{"formula": "triclinic BrGdMoO4", "sg": "P-1, #2", "case": "at 300 K", "xc": "DFT-r2SCAN", "phonon frequency below which 50% of the heat is carried [cm^-1]": 36, "phonon frequency below which 90% of the heat is carried [cm^-1]": 192}
{"formula": "Fr5HCl4", "sg": "Immm", "xc": "DFT-HSE06", "computed electronic band gap [eV]": 3.6}